First-principles data

r2SCAN+rVV10 gives Ag$_2$Cl$_6$Sn (space group R$\bar{3}$, No. 148) a constant-volume heat capacity at 50 K of 88.2 J/(mol K), a constant-volume heat capacity at 100 K of 152.1 J/(mol K), a constant-volume heat capacity at 200 K of 198.9 J/(mol K), a constant-volume heat capacity at 298 K of 212.4 J/(mol K), a constant-volume heat capacity at 600 K of 221.4 J/(mol K) and a constant-volume heat capacity at 1000 K of 223.2 J/(mol K).

r2SCAN meta-GGA predicts that PtSbSi (space group Pbca, No. 61) has a constant-volume heat capacity at 50 K of 18.9 J/(mol K), a constant-volume heat capacity at 100 K of 42.3 J/(mol K), a constant-volume heat capacity at 200 K of 61.8 J/(mol K), a constant-volume heat capacity at 298 K of 68.1 J/(mol K), a constant-volume heat capacity at 600 K of 73.2 J/(mol K) and a constant-volume heat capacity at 1000 K of 74.1 J/(mol K).

r2SCAN+U predicts that La4FeGa3O12 (space group P-1) has a constant-volume heat capacity at 50 K of 66 J/(mol K), a constant-volume heat capacity at 100 K of 178 J/(mol K), a constant-volume heat capacity at 200 K of 332 J/(mol K), a constant-volume heat capacity at 298 K of 404 J/(mol K), a constant-volume heat capacity at 600 K of 470 J/(mol K) and a constant-volume heat capacity at 1000 K of 488 J/(mol K).

r2SCAN meta-GGA predicts that Ge$_3$Mo$_5$ (space group I4/mcm, No. 140) has a constant-volume heat capacity at 50 K of 41.6 J/(mol K), a constant-volume heat capacity at 100 K of 116.0 J/(mol K), a constant-volume heat capacity at 200 K of 171.2 J/(mol K), a constant-volume heat capacity at 298 K of 185.6 J/(mol K), a constant-volume heat capacity at 600 K of 196.0 J/(mol K) and a constant-volume heat capacity at 1000 K of 198.4 J/(mol K).

r2SCAN meta-GGA predicts that LaSiF7 (space group P21/c) has a constant-volume heat capacity at 50 K of 36.0 J/(mol K), a constant-volume heat capacity at 100 K of 81.0 J/(mol K), a constant-volume heat capacity at 200 K of 142.2 J/(mol K), a constant-volume heat capacity at 298 K of 174.6 J/(mol K), a constant-volume heat capacity at 600 K of 208.8 J/(mol K) and a constant-volume heat capacity at 1000 K of 218.7 J/(mol K).

r2SCAN meta-GGA predicts that CaCd$_2$O$_4$Rb$_2$ (space group C2/m, No. 12) has a constant-volume heat capacity at 50 K of 63.0 J/(mol K), a constant-volume heat capacity at 100 K of 119.7 J/(mol K), a constant-volume heat capacity at 200 K of 177.3 J/(mol K), a constant-volume heat capacity at 298 K of 199.8 J/(mol K), a constant-volume heat capacity at 600 K of 217.8 J/(mol K) and a constant-volume heat capacity at 1000 K of 222.3 J/(mol K).

r2SCAN meta-GGA predicts that EuH$_4$Mg (space group Cmc2$_1$, No. 36) has a constant-volume heat capacity at 50 K of 18.6 J/(mol K), a constant-volume heat capacity at 100 K of 34.2 J/(mol K), a constant-volume heat capacity at 200 K of 55.2 J/(mol K), a constant-volume heat capacity at 298 K of 75.0 J/(mol K), a constant-volume heat capacity at 600 K of 115.8 J/(mol K) and a constant-volume heat capacity at 1000 K of 135.0 J/(mol K).